Calculated properties

CoFeTi (Imma) was studied in r2SCAN, where its total moment μ_tot equals 2.7 μB per formula unit.
Zr7ReP16O56 (P-1) was studied in PBE0 (remark: the magnetic order is undecided), where its total magnetic moment equals 3.00 μB/formula unit.
Within r2SCAN+U, Cu16Cd7GaO32 (I-4) is found to have a total magnetic moment of 0.00 μB per formula unit.
Within rVV10+SOC, CeHI2 (P63/mmc) (remark: another spin order may be lower) is found to have a total magnetic moment per formula unit of 0.98 μB.